Calculated properties

[r2SCAN meta-GGA] SmCoGa4 in #63: C11 = 184 GPa, C12 = 48.9 GPa, C13 = 74.8 GPa, C22 = 160 GPa, C23 = 60.9 GPa, C33 = 157 GPa